Calculated properties

## C10H22MgO2 [C2/c]
r²SCAN+rVV10 results
unit cell volume: 1138 Å³
number of formula units Z: 4

## Sc5Pt2 [C2/c]
DFT (r2SCAN) results
unit cell volume (Z = 4): 611.0 Å³

## SrLu2Ga2OS6 [P312]
r²SCAN+rVV10 results
unit cell volume: 282.6 Å³
number of formula units Z: 1
volume per atom: 23.55 Å³

## Ba2LaPaAs4 [P2/m]
r²SCAN+rVV10 results
unit cell volume (Z = 1): 249.4 Å³

## Cd2Mn3O8 [C2/m]
r²SCAN+U results
unit cell volume (Z = 2): 293.3 Å³

## BiZn2FeTi2(PO4)6 [R3]
r²SCAN+U results
unit cell volume (hexagonal axes, 108 atoms): 1331 Å³

## BaCaGeBi [Pmmm]
PET-OMAD-S (machine-learned potential) results
unit cell volume: 121.3 Å³
number of atoms in the cell: 4

## TaNbRu2Co2 [Imm2]
DFT (PBEsol) results
unit cell volume (12 atoms): 164.5 Å³
volume per atom: 13.71 Å³